Computed values

DFT (r2SCAN) predicts that Zr₅In₄ (P6₃/mcm) has an energy above hull of 29 meV/atom, a cohesive energy of 4.61 eV/atom, a states at Fermi level of 0.78 per eV per atom, an unenhanced Sommerfeld coefficient of 16.47 mJ/(mol K²) and a density of 7.54 g/cm³.

DFT (r2SCAN) predicts that Pd14CuGe (Amm2) has an energy above hull of 41 meV/atom, a cohesive energy of 4.16 eV/atom, a states at Fermi level of 1.15 per eV per atom, an unenhanced Sommerfeld coefficient of 43.5 mJ/(mol K²) and a density of 11.45 g/cm³.

PET-OMAD-S (machine-learned potential) predicts that Ca3S2Se (Immm) has a lowest optical phonon at the zone centre (negative if imaginary) of 119.4 cm⁻¹, a mean linear thermal expansion coefficient at 300 K of 14.82 10⁻⁶/K, a mean Grüneisen parameter at 300 K of 1.499, a heat capacity at constant pressure at 300 K of 142.80 J/(mol K) and an entropy at 298.15 K of 185.04 J/(mol K).

PBEsol+DMFT gives VTiNbS6 (Cm) (-2.25% uniaxial strain along [010]) an electronic heat capacity coefficient γ of 23.751 mJ/(mol K²).

DFT (r2SCAN) gives LiBaBO₃ (P2₁/c) an isochoric heat capacity (50 K) of 21.0 J/(mol K), an isochoric heat capacity (100 K) of 49.8 J/(mol K), an isochoric heat capacity (200 K) of 83.4 J/(mol K), an isochoric heat capacity (298 K) of 103.2 J/(mol K), an isochoric heat capacity (600 K) of 130.8 J/(mol K) and an isochoric heat capacity (1000 K) of 141.6 J/(mol K).

DFT (r2SCAN) predicts that MgAl₂ (P6₃/mmc) has an energy above hull of 0.0 meV/atom, a cohesive energy of 2.98 eV/atom, a states at Fermi level of 0.37 per eV per atom, an unenhanced Sommerfeld coefficient of 2.61 mJ/(mol K²) and a density of 2.36 g/cm³.

DFT (r2SCAN) gives Ni₈Pd₂Cu (P1̄) an energy above hull of 67 meV/atom, a cohesive energy of 4.44 eV/atom, a states at Fermi level of 1.06 per eV per atom, an unenhanced Sommerfeld coefficient of 27.5 mJ/(mol K²) and a density of 9.80 g/cm³.

DFT (r2SCAN) predicts that LaY2ZrO (P4/mmm) has an energy above hull of 122 meV/atom, a cohesive energy of 5.31 eV/atom, a states at Fermi level of 0.98 per eV per atom, an unenhanced Sommerfeld coefficient of 11.50 mJ/(mol K²) and a density of 5.92 g/cm³.

DFT (PBEsol) predicts that PbSnSeTe (R3m) has a lowest optical phonon at the zone centre (negative if imaginary) of 41.71 cm⁻¹, a mean linear thermal expansion coefficient at 300 K of 19.05 10⁻⁶/K, a mean Grüneisen parameter at 300 K of 2.074, a heat capacity at constant pressure at 300 K of 101.88 J/(mol K) and an entropy at 298.15 K of 201.88 J/(mol K).

DFT (r2SCAN) gives Sr₂AgPtO₆ (P2₁/c) an isochoric heat capacity (50 K) of 47 J/(mol K), an isochoric heat capacity (100 K) of 107 J/(mol K), an isochoric heat capacity (200 K) of 178 J/(mol K), an isochoric heat capacity (298 K) of 210 J/(mol K), an isochoric heat capacity (600 K) of 238 J/(mol K) and an isochoric heat capacity (1000 K) of 245 J/(mol K).

DFT (r2SCAN) gives BaZn(SO₄)₂ (P3̄) an isochoric heat capacity (50 K) of 48 J/(mol K), an isochoric heat capacity (100 K) of 104 J/(mol K), an isochoric heat capacity (200 K) of 162 J/(mol K), an isochoric heat capacity (298 K) of 199 J/(mol K), an isochoric heat capacity (600 K) of 258 J/(mol K) and an isochoric heat capacity (1000 K) of 282 J/(mol K).

DFT (r2SCAN) gives TiRh3 (Pm-3m) an isochoric heat capacity (50 K) of 20.8 J/(mol K), an isochoric heat capacity (100 K) of 60.8 J/(mol K), an isochoric heat capacity (200 K) of 87.2 J/(mol K), an isochoric heat capacity (298 K) of 94.0 J/(mol K), an isochoric heat capacity (600 K) of 98.4 J/(mol K) and an isochoric heat capacity (1000 K) of 99.2 J/(mol K).

DFT (r2SCAN) predicts that Sc₃O (P6₃22) has an energy above hull of 33 meV/atom, a cohesive energy of 5.31 eV/atom, a states at Fermi level of 0.91 per eV per atom, an unenhanced Sommerfeld coefficient of 8.56 mJ/(mol K²) and a density of 3.53 g/cm³.

PBEsol+DMFT predicts that Ta₃Mo (Cmcm) has an electronic heat capacity coefficient γ of 9.128 mJ/(mol K²).

DFT (r2SCAN) gives Pd₃Ag₂S (P4₁32) a vibrational entropy (50 K) of 44.4 J/(mol K), a vibrational entropy (100 K) of 107.4 J/(mol K), a vibrational entropy (200 K) of 192.6 J/(mol K), a vibrational entropy (298 K) of 247.8 J/(mol K), a vibrational entropy (600 K) of 349.2 J/(mol K) and a vibrational entropy (1000 K) of 424.8 J/(mol K).

DFT (r2SCAN) predicts that SrNiSn₂ (R3̄m) has an energy above hull of 46 meV/atom, a cohesive energy of 3.72 eV/atom, a states at Fermi level of 0.35 per eV per atom, an unenhanced Sommerfeld coefficient of 3.28 mJ/(mol K²), a density of 6.35 g/cm³ and a formation energy with spin-orbit coupling of -0.472 eV/atom.

r2SCAN+rVV10 predicts that amorphous hafnium magnesium oxide (Hf₀.₆₇Mg₀.₃₃O₁.₆₇) (remark: a learned potential made the glass) has a vibrational entropy at 300 K of 2.32 k_B per atom and a zero-point energy of 68.6 meV/atom.

DFT (r2SCAN) gives Sc₄MnPt₅ (P4/mmm) an energy above hull of 26 meV/atom, a cohesive energy of 5.96 eV/atom, a states at Fermi level of 0.46 per eV per atom, an unenhanced Sommerfeld coefficient of 10.9 mJ/(mol K²), a density of 11.69 g/cm³ and a formation energy with spin-orbit coupling of -1.157 eV/atom.

DFT (r2SCAN) predicts that Rh₃Pt₈Cu₂ (P1̄) has an energy above hull of 49 meV/atom, a cohesive energy of 5.40 eV/atom, a states at Fermi level of 1.40 per eV per atom, an unenhanced Sommerfeld coefficient of 43.0 mJ/(mol K²), a density of 17.68 g/cm³ and a formation energy with spin-orbit coupling of -0.049 eV/atom.

DFT (r2SCAN) gives Sc₆Sb₃As₂Te (C2/m) an energy above hull of 37 meV/atom, a cohesive energy of 4.63 eV/atom, a states at Fermi level of 0.23 per eV per atom, an unenhanced Sommerfeld coefficient of 6.6 mJ/(mol K²), a density of 5.32 g/cm³ and a formation energy with spin-orbit coupling of -1.311 eV/atom.

PBEsol+DMFT predicts that Hf2NiAl3 (R-3m) has an electronic heat capacity coefficient γ of 10.944 mJ/(mol K²).

DFT (r2SCAN) gives Sc₅As₂Te₂ (Cmce) an energy above hull of 109 meV/atom, a cohesive energy of 4.65 eV/atom, a states at Fermi level of 0.48 per eV per atom, an unenhanced Sommerfeld coefficient of 10.26 mJ/(mol K²), a density of 5.31 g/cm³ and a formation energy with spin-orbit coupling of -1.262 eV/atom.

DFT (r2SCAN) predicts that Ta₂WMo (Fm3̄m) has an energy above hull of 11 meV/atom, a cohesive energy of 7.52 eV/atom, a states at Fermi level of 0.72 per eV per atom, an unenhanced Sommerfeld coefficient of 6.76 mJ/(mol K²), a density of 15.94 g/cm³ and a formation energy with spin-orbit coupling of -0.147 eV/atom.

DFT (r2SCAN) predicts that SrPt₆B₄ (P3̄m1) has an energy above hull of 35 meV/atom, a cohesive energy of 6.00 eV/atom, a states at Fermi level of 0.27 per eV per atom, an unenhanced Sommerfeld coefficient of 6.9 mJ/(mol K²), a density of 12.49 g/cm³ and a formation energy with spin-orbit coupling of -0.458 eV/atom.